Calculated properties

When MnCu3Fe6Al6 in C2 is calculated with DFT (PBEsol), the unit cell volume (Z = 2) is 369.6 Å³.
We ran r2SCAN meta-GGA on ScCo2 in Fd-3m and found that its unit cell volume is 328.1 Å³ and its number of atoms in the cell is 24.
When CaCH2S3Cl in C2/m, #12 is calculated with SevenNet-0 (machine-learned potential) (remark: doubtful: it relaxed to a cell whose proportions differ from the given one's by over 8%), the unit cell volume (Z = 4) is 631.1 Å³.
We ran GFN1-xTB (tight binding) on Nb4SeS in Imma, #74 (remark: doubtful: it relaxed to a cell whose proportions differ from the given one's by over 8%) and found that its unit cell volume is 412.0 Å³ and its number of formula units Z is 4.
When Pt3Hf7 in P63mc, #186 is calculated with r2SCAN meta-GGA, the unit cell volume (20 atoms) is 420.6 Å³.
We ran HSEsol on BaZnF4 in Cmc21 and found that its unit cell volume (Z = 4) is 349.4 Å³ and its volume per atom is 14.56 Å³.
When B2 AlPd in Pm-3m, #221 is calculated with r2SCAN meta-GGA, the unit cell volume is 28.42 Å³, the number of atoms in the cell is 2 and the volume per atom is 14.21 Å³.
We ran rVV10 on hafnium indium carbide MAX phase and found that its unit cell volume is 144.6 Å³, its number of atoms in the cell is 8 and its volume per atom is 18.07 Å³.
We ran MS-PBEl on IrRhNi2Al4 in R-3m and found that its unit cell volume (hexagonal axes) is 306.2 Å³, its number of formula units Z is 3 and its volume per atom is 12.76 Å³.
We ran r2SCAN+rVV10 on Al3Ni4Pt2Ge3 in I4/mmm, #139 and found that its unit cell volume is 308.7 Å³ and its number of formula units Z is 2.
When thallium tantalum selenide (Tl3TaSe4) in I-43m, #217 is calculated with r2SCAN+rVV10, the unit cell volume (Z = 2) is 488.0 Å³.
When Sc3Al2N5 in C2/m is calculated with PET-MAD-S 1.6 (machine-learned potential), the unit cell volume is 202.4 Å³ and the number of formula units Z is 2.
We ran DFT (PBE) on Ru2ErGe2 in I4/mmm, #139 and found that its unit cell volume is 177.6 Å³ and its number of formula units Z is 2.
When W23Sn3Bi3 in P4mm is calculated with r2SCAN+rVV10, the unit cell volume (Z = 1) is 542.9 Å³.
We ran DFT (PBEsol) on ScYCe2O6 in P3m1, #156 and found that its unit cell volume is 135.1 Å³ and its number of formula units Z is 1.
We ran r2SCAN meta-GGA on silver hexathiohypodiphosphate (Ag2PS3) in P21/c, #14 and found that its unit cell volume is 1547 Å³ and its number of atoms in the cell is 72.
When Ir2TbGe2 in P4/nmm, #129 is calculated with DFT (PBEsol), the unit cell volume is 175.0 Å³ and the number of atoms in the cell is 10.
When AuCr2B2 in I-4m2, #119 is calculated with r2SCAN meta-GGA, the unit cell volume (Z = 4) is 207.4 Å³.
When TiHfSr2O6 in P4/mbm, #127 is calculated with DFT (PBE), the unit cell volume is 262.4 Å³ and the number of formula units Z is 2.
We ran r2SCAN meta-GGA on Mn2RbAsPo in Cmcm, #63 and found that its unit cell volume (Z = 4) is 586.4 Å³.
We ran PET-MAD-S 1.6+D3(BJ) (machine-learned potential) on InAl4GaAs6 in P3m1 and found that its unit cell volume is 281.3 Å³ and its number of atoms in the cell is 12.
When cuprous phosphate (Cu3PO4) in P-3m1, #164 is calculated with r2SCAN+D3(BJ), the unit cell volume (16 atoms) is 176.1 Å³.
When Mn4N3 in I4/mmm, #139 is calculated with r2SCAN meta-GGA, the unit cell volume (14 atoms) is 141.5 Å³.
When AlRbSi in P4/nmm, #129 is calculated with r2SCAN meta-GGA, the unit cell volume (6 atoms) is 162.6 Å³.
When AgCsF2 in R-3m, #166 is calculated with r2SCAN meta-GGA, the unit cell volume (hexagonal axes) is 355.4 Å³, the number of formula units Z is 3 and the volume per atom is 29.61 Å³.
We ran r2SCAN+rVV10 on FeCl3 in P-62c and found that its unit cell volume (Z = 4) is 349.8 Å³.
We ran r2SCAN meta-GGA on RhInBa2O6 in Fm-3m, #225 and found that its unit cell volume (40 atoms) is 552.8 Å³.
When Ca2MnPtSi in Cmcm is calculated with r2SCAN meta-GGA, the unit cell volume is 431.6 Å³, the number of atoms in the cell is 20 and the volume per atom is 21.58 Å³.
We ran PET-OMat-S (machine-learned potential) on MgKSbCl6 in P312, #149 and found that its unit cell volume (Z = 1) is 278.8 Å³.
We ran MACE-MPA-0 (machine-learned potential) on CsCl-type MgRh in Pm-3m and found that its unit cell volume (Z = 1) is 30.79 Å³ and its volume per atom is 15.40 Å³.
When vanadium trifluoride (VF3) in R-3c, #167 is calculated with DFT (PBEsol), the unit cell volume (hexagonal axes) is 301.4 Å³, the number of formula units Z is 6 and the volume per atom is 12.56 Å³.
When Y2C3N6 in C2/m, #12 is calculated with rVV10, the unit cell volume is 283.7 Å³ and the number of atoms in the cell is 22.